Crystal & Symmetry & Method & Result \\
\hline
NbAs2 & Pa-3 & GGA-PBE & volume of the unit cell 258.8 Å³; number of formula units Z 4; volume per atom 21.57 Å³ \\
Hf$_2$P$_2$PdRu & P$\bar{4}$m2 & PET-OMat-S (machine-learned potential) & unit-cell volume 107.3 Å³; number of formula units Z 1; volume per atom 17.88 Å³ \\
Bi$_4$Ga$_4$HgSe & R3m & r²SCAN & unit cell volume (hexagonal axes, Z = 3) 949.2 Å³; volume per atom 31.64 Å³ \\
BaTa2O6 & Pbam & PET-OMat-S+D3(BJ) (machine-learned potential) & volume of the conventional unit cell (18 atoms) 252.9 Å³ \\
Au3NbSe2Te2 & Cmm2 & HSE & unit cell volume 476.3 Å³; number of formula units Z 2; volume per atom 29.77 Å³ \\
TiMnSb & P4/nmm & r²SCAN & unit cell volume 111.1 Å³; number of formula units Z 2 \\
Mn$_7$Mo$_8$O$_{48}$RuSr$_{16}$ & P$\bar{1}$ & r²SCAN+U & unit cell volume 1020 Å³; number of atoms in the cell 80 \\
AgAu$_6$Mg$_5$ & P3m1 & GGA-PBEsol & unit cell volume (12 atoms) 216.6 Å³ \\
Li$_2$O$_4$SiSr & P3$_1$21 & HSE & unit-cell volume 271.0 Å³; number of formula units Z 3; volume per atom 11.29 Å³ \\
Hg$_2$K & Imma & r²SCAN & unit cell volume (Z = 4) 380.8 Å³ \\
CuLa$_3$Se$_7$Sn & P6$_3$ & r²SCAN+rVV10 & conventional cell volume 628.3 Å³; number of atoms in the cell 24 \\
ordered CdSe$_{0.75}$Te$_{0.25}$ & P3m1 & DFT-LDA & conventional cell volume (8 atoms) 232.1 Å³ \\
CdHg$_5$Se$_6$ & P1 & GGA-PBEsol & volume of the conventional unit cell (12 atoms) 303.8 Å³ \\
CdPbSc$_4$ & P$\bar{6}$m2 & GGA-PBEsol & cell volume (Z = 1) 134.6 Å³ \\
As$_4$BiGa$_3$In$_2$ & F222 & r²SCAN & unit-cell volume (40 atoms) 1071 Å³; volume per atom 26.79 Å³ \\
Al$_2$GdIr & Cmcm & r²SCAN & cell volume V (16 atoms) 308.5 Å³ \\
Ca$_4$Se$_3$ & R$\bar{3}$m & optB86b-vdW & conventional cell volume (hexagonal axes) 594.9 Å³; number of formula units Z 3 \\
BaIn5 & P6/mmm & r²SCAN & conventional cell volume (Z = 1) 177.7 Å³ \\
Ta5Ga3 & I4/mcm & r²SCAN & volume of the conventional unit cell 530.9 Å³; number of atoms in the cell 32 \\
Sr4In2Au6Sn3Ge5 & Fmm2 & GGA-PBEsol & conventional cell volume 1836 Å³; number of formula units Z 4 \\
half-Heusler CuMgSb & F-43m & HSE & unit cell volume 239.3 Å³; number of formula units Z 4; volume per atom 19.94 Å³ \\
Cr$_3$MoS$_6$ & R$\bar{3}$ & r²SCAN & volume of the conventional unit cell (hexagonal axes, Z = 3) 529.2 Å³ \\
ordered Si$_{2.5}$Ge$_{0.5}$C$_2$ & I$\bar{4}$ & GGA-PBE & conventional cell volume 244.6 Å³; number of atoms in the cell 20 \\
K$_2$NaNbSe$_4$ & I$\bar{4}$2m & r²SCAN+rVV10 & volume of the unit cell (Z = 2) 464.3 Å³ \\
BeCd$_3$Mg$_2$Te$_6$ & P3m1 & GGA-PBEsol & unit cell volume (12 atoms) 383.3 Å³ \\
C$_2$N$_2$S$_3$Sc$_8$Se & C2/m & r²SCAN & volume of the unit cell (32 atoms) 483.3 Å³ \\
CuZnMnGaO4 & I-4 & r²SCAN+U & cell volume V 195.2 Å³; number of formula units Z 2; volume per atom 12.20 Å³ \\
AlFe$_4$Si$_3$ & P4/mmm & r²SCAN & unit-cell volume (Z = 1) 83.04 Å³ \\
CdPbSe$_3$Sn & C2 & r²SCAN & unit-cell volume 320.6 Å³; number of atoms in the cell 12 \\
C$_4$Si$_3$Ta & P3m1 & PET-OMAD-S (machine-learned potential) & unit cell volume 180.2 Å³; number of atoms in the cell 16 \\
BiI3-type AsI$_3$ & - & r²SCAN+D4 & unit cell volume (hexagonal axes, Z = 6) 951.8 Å³; volume per atom 39.66 Å³ \\
AgAs$_3$Sn$_2$ & Cc & r²SCAN+rVV10 & conventional cell volume (Z = 4) 656.6 Å³ \\